Formula	Symmetry	Theory	Result
tetragonal RuNbN2	I41/amd, No. 141	DFT-PBEsol	unit cell volume 161.2 Å³; number of atoms in the cell 16; volume per atom 10.08 Å³
hexagonal molybdenum dinitride	P-6m2, No. 187	PET-MAD-S 1.6 (machine-learned potential)	unit cell volume (3 atoms) 27.90 Å³
4H-ZnS	P63mc	PET-OMAD-S (machine-learned potential)	unit cell volume 153.8 Å³; number of formula units Z 4
TiVSi2	Pmm2	DFT-PBE	unit cell volume (Z = 4) 221.3 Å³
monoclinic KMgCdInSe2S2	C2, No. 5	DFT (LDA)	unit cell volume 419.9 Å³; number of atoms in the cell 16
monoclinic AgCu2CoF8	C2, No. 5	r2SCAN+U+rVV10	unit cell volume (Z = 2) 285.1 Å³
wolframite-type magnesium tungstate	-	MACE-MPA-0 (machine-learned potential)	unit cell volume 138.2 Å³; number of formula units Z 2
triclinic Ta5Nb4Sn2	P-1, No. 2	DFT-r2SCAN	unit cell volume 206.2 Å³; number of atoms in the cell 11; volume per atom 18.75 Å³
monoclinic FeIrS4	P21/c, No. 14	DFT-r2SCAN	unit cell volume (12 atoms) 171.1 Å³; volume per atom 14.26 Å³
triclinic Zn2Sn2AsP2Sb	P1, No. 1	DFT-r2SCAN	unit cell volume 202.3 Å³; number of formula units Z 1; volume per atom 25.28 Å³
orthorhombic SmMo2Co10	Immm, No. 71	DFT-PBE	unit cell volume (26 atoms) 334.4 Å³
tetragonal Fe4Co5	I4/mmm, No. 139	EAM (force field)	unit cell volume 203.9 Å³; number of atoms in the cell 18
tungsten	-	DFT-PBE	unit cell volume (2 atoms) 32.24 Å³
KCuO	I4/mmm	HISS	unit cell volume 475.0 Å³; number of atoms in the cell 24
monoclinic InGaBi2	C2/m, No. 12	DFT-r2SCAN	unit cell volume 455.1 Å³; number of formula units Z 4
orthorhombic SnSiN2	Ima2, No. 46	PET-OMat-S+D3(BJ) (machine-learned potential)	unit cell volume 201.6 Å³; number of formula units Z 4; volume per atom 12.60 Å³